At the rev-vdW-DF2 level, AsS (P63/mmc) shows a volume of the unit cell (Z = 2) of 75.31 Å³. According to r2SCAN, LaMg2Zn3 (P6/mmm) has a volume of the unit cell (6 atoms) of 122.2 Å³ and a volume per atom of 20.37 Å³.